First-principles data

In7P3As3Sb (space group Imm2, No. 44), under +2.25% shear between [100] and [001] / GFN1-xTB (tight binding) / energy relative to the unstrained cell -3.054 meV/atom / shear stress 0.379 GPa
Ga3CoSc3Ge2 (space group P-62m, No. 189), +0.75% [1-100] uniaxial strain / PET-MAD-S 1.6 (machine-learned potential) / energy relative to the unstrained cell 0.365 meV/atom / uniaxial stress, positive in tension 1.014 GPa
LaCuAg3Si2 (space group Amm2), -3% biaxial strain in the (001) plane / PET-OMat-S (machine-learned potential) / energy relative to the unstrained cell 12.15 meV/atom / mean in-plane stress, positive in tension -3.676 GPa
Tl2BaSe2O8 (space group R-3m, No. 166), under +3.6% shear between [0001] and [11-20] / PET-OMAD-S (machine-learned potential) / energy relative to the unstrained cell 0.863 meV/atom / shear stress 0.449 GPa